Computed values

## BiIrSe3 [Pnma, orthorhombic], temperature: 600, bands: hse06, carriers: electrons, doping: 19
r²SCAN's bands fitted to HSE06's (with spin-orbit coupling) results
energy gap E_g of the band structure used, at the HSE06+SOC level: 0.67 eV